Computed values

Mn2TaSe6 (C2/m); r²SCAN+rVV10; ⟨q_Bader⟩(Mn) 1.16 e; ⟨q_Bader⟩(Ta) 1.88 e; ⟨q_Bader⟩(Se) -0.70 e
Na2Cu4S3 (C2/m); r²SCAN; ⟨q_Bader⟩(Na) 0.86 e; ⟨q_Bader⟩(Cu) 0.37 e; ⟨q_Bader⟩(S) -1.07 e
Ca3InP3 (Pnma); r²SCAN; ⟨q_Bader⟩(Ca) 1.44 e; ⟨q_Bader⟩(In) 0.74 e; ⟨q_Bader⟩(P) -1.69 e
Y3AgAl2 (P4/mmm); r²SCAN; ⟨q_Bader⟩(Y) 1.43 e; ⟨q_Bader⟩(Ag) -1.41 e; ⟨q_Bader⟩(Al) -1.44 e